{"compound": "Zr2N3H2", "space_group": "R-3m", "method": "r2SCAN+D4", "modulus of rigidity [GPa]": 63, "modulus of elasticity [GPa]": 152}
{"compound": "Hg₂SnS₂Te", "space_group": "I4/mmm", "system": "under 1.5 GPa pressure", "method": "DFT-r2SCAN", "volume [Å³/atom]": 24.4}
{"compound": "ScVCu₄Zn₂", "space_group": "P4/mmm", "method": "DFT-r2SCAN", "intraband plasma frequency [eV]": 2.89, "rms Fermi velocity ⟨v_F²⟩^(1/2) [×10⁵ m/s]": 3.85, "λ × ρ_0 [×10⁻¹⁶ Ω m²]": 23.8, "minimum plasma energy ħω_p [eV]": 2.45, "plasma frequency along the direction where it is highest [eV]": 3.08, "resistivity–mean free path product along the best axis [×10⁻¹⁶ Ω m²]": 21.6}
{"compound": "P-6m2 WN(10-10) on I4/mcm Ba3TiS5(001)", "method": "r2SCAN+rVV10", "shortest nearest-neighbour distance across the interface [Å]": 2.21, "interface dipole Δ [eV]": 2.56}
{"compound": "Ag₂Fe₂ZrO₅", "space_group": "P-1", "method": "r2SCAN+U", "volume [Å³/atom]": 12.7}
{"compound": "PdSe₂O₅", "space_group": "C2/c", "system": "Cuᵢ defect", "method": "DFT-HSE06", "remark": "further charges may be stable", "E(+/0) - E_VBM [eV]": 2.10, "E_CBM - E(+/0) [eV]": 0.75}
{"compound": "Cr₃BO₆", "space_group": "Pnma", "system": "temp. 600 K", "method": "r2SCAN+U", "median mean free path Λ of thermal energy carriers [nm]": 53, "median phonon group velocity (heat-carrying modes) [km/s]": 4.8, "thermal-conductivity-weighted median phonon lifetime [ps]": 9.4}
{"compound": "ThSiS", "space_group": "I4/mmm", "system": "electrons", "method": "HSE06 + SOC", "Seebeck coefficient at 300 K and a carrier concentration of 1e+18 cm⁻³ [μV/K]": 57, "Seebeck coefficient at 300 K and a carrier concentration of 1e+19 cm⁻³ [μV/K]": 57, "Seebeck coefficient at 300 K and a carrier concentration of 1e+21 cm⁻³ [μV/K]": -59}
{"compound": "Na₂Cd₃Cl₈", "space_group": "C2/m", "method": "DFT-HSE06", "computed bandgap energy [eV]": 5.07}
{"compound": "HfGa₇", "space_group": "Fm-3m", "method": "DFT-r2SCAN", "incompressibility [GPa]": 82}
{"compound": "AgCdAlTe3", "space_group": "Cm", "system": "F on Te's site, site 2a at 0.5 0 0.26", "method": "r2SCAN+rVV10 with HSE06 band edges", "E(+/−) - E_VBM [eV]": 0.78, "E_CBM - E(+/−) [eV]": 0.55}
{"compound": "U₃Fe₂Si₇", "space_group": "Cmmm", "method": "DFT-r2SCAN", "net magnetization [μ_B/atom]": 0.00}
{"compound": "La₇PN₅", "space_group": "Cmcm", "method": "DFT-r2SCAN", "elastic stiffness C11 [GPa]": 173, "elastic stiffness C12 [GPa]": 60.4, "elastic stiffness C13 [GPa]": 66.2, "elastic stiffness C22 [GPa]": 161, "elastic stiffness C23 [GPa]": 73.4, "elastic stiffness C33 [GPa]": 150}
{"compound": "Ta₂RhSe₆", "space_group": "C2/m", "method": "r2SCAN+rVV10", "layer exfoliation energy [meV/Å^2]": 22.8, "E_exf per atom [meV per atom]": 80, "density of states D(E_F) of the free-standing layer [per eV per atom]": 0.24, "monolayer WF [eV]": 5.55, "geometric thickness of one layer (without vdW radii) [Å]": 3.88}
{"compound": "SnNb₂O₆ (100)/WSe₂ (0001)", "method": "r2SCAN+rVV10 with HSE06 band edges", "barrier height for holes going from SnNb₂O₆ to WSe₂ [eV]": -0.553, "barrier height for electrons going from WSe₂ to SnNb₂O₆ [eV]": 0.512}
{"compound": "ZrVO₄", "space_group": "Cmmm", "method": "r2SCAN+U", "Zr 4d orbital occupancy per atom": 1.7, "DOS-weighted average of E − E_VBM over occupied Zr 4d states [eV]": -4.37, "V 3d orbital occupancy per atom": 2.9, "DOS-weighted average of E − E_VBM over occupied V 3d states [eV]": -3.19, "O 2p orbital occupancy per atom": 4.9, "DOS-weighted average of E − E_VBM over occupied O 2p states [eV]": -3.32}